Simulation summary

Q: What does r2SCAN+rVV10 with HSE06 band edges give for I-43d Sc4C3(110) on P-4m2 InGaAs2(100) [zincblende (110)]?
A: The valence offset (film less substrate) is 0.83 eV and the conduction offset (film less substrate) is 1.24 eV.